bromine interstitial defect at the interface formed by Si0.75Ge0.25 on the (001) face of silicon, 1.69·10¹⁴ at./cm² by r2SCAN (remark: the alloy is an ordered stand-in) => interstitial energy in the silicon interior with respect to the main interface site 0.18 eV, E_rel of the interface interstitial vs. the main interface site 0.00 eV, relative energy of an interstitial in the bulk of Si0.75Ge0.25 (main interface site as zero) -0.02 eV